Rb2Li2SiO4 in P-1, silicon-on-lithium antisite defect, 2i Wyckoff site with reduced coordinates (0.43, 0.19, 0.44) by r²SCAN with HSE06 band edges (remark: further charges may be stable) -> E(+3/+1) - E_VBM 2.48 eV, E_CBM - E(+3/+1) 3.25 eV
SrZnSn(PO4)2 in P-1, F on O's site, site 2i at 0.17 0.49 0.39 by r²SCAN with HSE06 band edges -> E(+1/0) - E_VBM 2.93 eV, E_CBM - E(+1/0) 1.59 eV, E(0/-1) - E_VBM 2.99 eV, E_CBM - E(0/-1) 1.53 eV